First-principles data

trigonal SrMg2As2(0001) deposited on trigonal lanthanum oxide (0001)
functional: r2SCAN+rVV10
ideal work of separation: 1.04 J m-2
shortest distance across the interface: 2.01 Å
interfacial dipole: 0.607 eV

half-Heusler VCoSn (space group F-43m), for T = 600 K
functional: DFT (r2SCAN)
lattice thermal conductivity: 8.8 W m-1 K-1
lattice thermal conductivity without isotope scattering: 8.9 W m-1 K-1
κph with boundary scattering for 100 nm grains: 6.6 W m-1 K-1
thermal diffusivity of the lattice: 3.5 mm²/s
heat capacity at constant volume (Cv): 2.54 MJ/(m³ K)
Cv-weighted anharmonic phonon linewidth as % of frequency: 1.4

BaCu2MnBr8 (space group C2/m)
functional: hybrid DFT (HSE06)
largest absolute integrated magnetization in any Mn atomic sphere: 4.45 Bohr magnetons
largest absolute integrated magnetization in any Cu atomic sphere: 0.58 Bohr magnetons

LiCuP3O9 (space group P-1)
functional: r2SCAN+U
distance to the convex hull: 11 meV atom⁻¹
density ρ: 3.03 g/cm³

Ca2MnTe3 (space group Cmcm)
functional: r2SCAN+rVV10
C44: 1.8 GPa
C55: 21.0 GPa
C66: 23.2 GPa

Rb6Au4BrCl (space group I4/mmm), with the lattice vectors of Cs6Au4BrCl
functional: DFT (PBEsol)
minimum optical phonon frequency ω_min at the Γ point (imaginary modes negative): 14.64 cm-1

BaCoInO4 (space group P21/m)
functional: r2SCAN+U
density ρ: 6.07 g/cm³
energy above the lowest-energy combination of other phases: 81 meV atom⁻¹

Sr2ZnO3 (space group Pnma), O_i
functional: r2SCAN with HSE06 band edges
remark: further charges may be stable
N_unpaired (q = +1): 1
N_unpaired (q = 0): 0.00
N_unpaired (q = -2): 0.00